First-principles data

rev-vdW-DF2 run on La₄Pt₂CuAg₅ (Fmm2) finished: density of states within about 0.4 eV of the Fermi energy = 0.683 states/eV per atom
LDA run on B2 VRu (Pm3̄m), Fe_V, doped with 25% iron finished: density of states within about 0.4 eV of the Fermi energy = 1.317 states/eV per atom, degree of spin polarisation around E_F = -20.35 %, total magnetic moment per cell = 2.203 Bohr magnetons, maximum spin magnetic moment on a single atom = 2.082 Bohr magnetons